First-principles data

Cu2MgP2O8 (No. 1) | r2SCAN+U | modulus of rigidity: 51 GPa | Young's modulus: 130 GPa
Pb2OClF (No. 67) | r2SCAN meta-GGA | constant-volume specific heat capacity at 298 K: 0.239 kJ/(kg K)
Mo4W2Ta2Ti (No. 12) | vdW-DF | DOS within ~0.2 eV of E_F: 0.547 states/eV per atom
dicopper oxide (No. 224), H interstitial (H_{i}), in the growth that favours it most | r2SCAN with HSE06 band edges | formation energy (E_F = E_g/2): 1.72 eV